Al₅AuPtSr [Imm2] | DFT (r2SCAN) | imaginary dielectric function ε_2 (interband only) at 3 eV 16 | imaginary dielectric function ε_2 (interband only) at 5 eV 5.5
lanthanum orthoferrite (LaFeO₃), (001) facet, 2 O termination above O | r2SCAN+U | Fe magnetic moment (topmost sites, within atomic spheres) 3.78 μB
V₅NaS₈ [Cm] | r2SCAN shifted to the HSE06 gap | long-wavelength index of refraction 3.34 | ion-clamped dielectric constant 11.2 | n(589 nm) 3.45 | long-wavelength refractive-index anisotropy 0.254 | birefringence at a wavelength of 589 nm 0.761 | optical absorption edge at 1 μm⁻¹ (direct transitions only) 1.29 eV
In₃AsS₃ [Cm], +1.5% uniaxial deformation along [001] | DFT (PBEsol) | lowest q = 0 optical phonon frequency ν_opt (minus sign if imaginary) 27.03 cm-1
Sc₈C₂N₃ [C2/m] | r2SCAN, quasi-harmonic to first order | direction-averaged linear expansion coefficient α_L(300 K) computed with the r2SCAN functional 8.0 10⁻⁶/K | r2SCAN average linear TEC in the range 300–1000 K 9.4 10⁻⁶/K | mode-averaged Grüneisen parameter at room temperature calculated with the r²SCAN functional 1.29 | constant-volume thermal pressure coefficient at room temperature from the r2SCAN functional 2.88 MPa/K
Zn4Hg3Se3Te4 [R3m], +2% biaxial strain in the (0001) plane, other dimensions held | DFT (r2SCAN) | energy relative to the unstrained structure 7.138 meV/atom | average of the two in-plane principal stresses (tension taken as positive) 1.951 GPa
Cu₂CsICl₂ [P2₁/m] | r2SCAN+rVV10 | bulk elastic modulus 19 GPa
BaB₂Se₆(001) deposited on MgGeP₂(110) | r2SCAN+rVV10 with HSE06 band edges | valence band step from MgGeP₂ to BaB₂Se₆ 0.103 eV | conduction band step from MgGeP₂ to BaB₂Se₆ 0.608 eV
Mg2Mo3O8 [P63mc], interstitial Mg, in the growth that favours it most | r2SCAN with HSE06 band edges (remark: further charges may be stable) | defect formation energy of the +2 charge state for E_F at the valence band edge -2.21 eV
SnMg₂SiP₄ [I4̄], O_P | r2SCAN with HSE06 band edges | zero-phonon transition energy for hole capture by the q = -1 defect 1.28 eV | lattice relaxation energy for hole capture by the -1 charge state 0.42 eV | mean phonon energy ħω for hole capture at q = -1 29 meV | S (Huang–Rhys, lower bound) for h⁺ capture at q = -1 14.4 | crossing-point barrier for nonradiative multiphonon hole capture by the center in charge state -1 0.45 eV | free-to-bound emission peak (radiative hole capture, initial q = -1) 0.87 eV
K2Pb2US6 [C2/m] | r2SCAN+rVV10 | average volume per atom 29.1 Å³/atom
Al₈RuFe₃ [Immm] | hybrid DFT (HSE06) | calculated E_gap 0.96 eV
Ca₅Se₂I₆ [C2/m] | hybrid DFT (HSE06) | calculated E_gap 3.71 eV
Bi₃B₅O₁₂ [Pnma], Be_B, Wyckoff position 4c at (0.44, 0.25, 0.61) | r2SCAN+rVV10 with HSE06 band edges (remark: further charges may be stable) | zero-phonon line energy E_ZPL for capture of an electron by the defect with charge 0 3.39 eV | lattice relaxation energy for electron capture by the 0 charge state 0.97 eV | average phonon energy for electron capture in charge state 0 95 meV | configuration-coordinate crossing-point barrier for electron capture by the 0 charge state 1.50 eV | luminescence peak if a centre of charge 0 captures an electron radiatively 2.42 eV | PL band width W(300 K) for electron capture by the 0 state 0.74 eV
Mg₂SrAs₂ [P3̄m1] | hybrid DFT (HSE06) | calculated E_gap 1.95 eV
GaRuSc(110) surface [Imma], half a plane of RuGa termination above Sc | DFT (r2SCAN) | perpendicular relaxation of the outermost gallium atoms away from the slab's central plane 0.05 angstrom | perpendicular relaxation of the outermost ruthenium atoms away from the slab's central plane -0.34 angstrom
MgLiSb [P4/nmm] | r2SCAN+rVV10 | bulk elastic modulus 30 GPa
Co₃P₄O₁₆ [P2₁/c] | r2SCAN+U | closest P–O contact distance 1.51 angstrom | closest Co–O contact distance 1.81 angstrom
InPtNiMn [F4̄3m] | DFT (r2SCAN) (remark: elastically unstable) | elastic tensor component C11 112 GPa | elastic tensor component C12 176 GPa | elastic tensor component C44 77.2 GPa
NbAl₄C₅ [I4/m] | hybrid DFT (HSE06) | calculated E_gap 0.00 eV
SnZn₃Si₂O₈ [C2/m] | hybrid DFT (HSE06) | average volume per atom 12.9 Å³/atom
Co₅Zr [Cmmm] | DFT (r2SCAN) (remark: doubtful; without LO-TO splitting) | highest phonon wavenumber at q = 0 (without LO–TO splitting) 275 cm-1
VInI₂F [P4/mmm] | r2SCAN+U+rVV10 | convex hull distance ΔE_hull 131 meV/atom | density ρ 5.35 g/cc | energy of formation including the spin-orbit interaction -1.195 eV atom⁻¹
tetragonal beta-bismuth sesquioxide | DFT (r2SCAN) | average Bader charge of Bi 1.88 e | average Bader charge of O -1.25 e